compound  space group  method  remark  result
In3P2As  P3m1  PET-OMat-S (machine-learned potential)  -  cell volume 164.9 Å³; number of atoms in the cell 6; volume per atom 27.49 Å³
KGaO2  #194  DFT (r2SCAN)  -  cell volume 96.29 Å³; number of formula units Z 2
Au2InSb  P4/mmm  DFT (r2SCAN)  -  cell volume (4 atoms) 91.94 Å³
Sc2ZnO4  #160  MACE-MPA-0 (machine-learned potential)  -  cell volume (hexagonal axes) 264.7 Å³; number of atoms in the cell 21
TaFe3B2  #191  DFT (PBE)  -  cell volume (Z = 1) 60.00 Å³
ScCrH2  #47  PET-OMat-S (machine-learned potential)  -  cell volume 40.37 Å³; number of formula units Z 1; volume per atom 10.09 Å³
vacancy-ordered double perovskite Cs2SnBr6  #225  DFT (PBEsol)  -  cell volume 1262 Å³; number of atoms in the cell 36
BaTa2S6  #12  DFT (PBEsol)  -  cell volume (Z = 2) 471.4 Å³
LaLuS2F2  #12  r2SCAN-L  -  cell volume (Z = 4) 424.5 Å³; volume per atom 17.69 Å³
MnBO3  #15  DFT (PBE)  -  cell volume 187.0 Å³; number of atoms in the cell 20
TiCuAl3  #156  DFT (PBEsol)  -  cell volume (5 atoms) 81.24 Å³
KLiAgVTe4  #82  r2SCANh  -  cell volume 528.1 Å³; number of formula units Z 2
Sr3Ga2NbO9  #164  DFT (r2SCAN)  -  cell volume (15 atoms) 182.8 Å³
CsTaS3  #36  r2SCAN+rVV10  -  cell volume (20 atoms) 552.2 Å³
IrCu3  #187  DFT (r2SCAN)  -  cell volume (4 atoms) 49.88 Å³; volume per atom 12.47 Å³
RuNi4  #166  HISS  doubtful: the cell isn't fully relaxed  cell volume (hexagonal axes) 186.4 Å³; number of formula units Z 3; volume per atom 12.43 Å³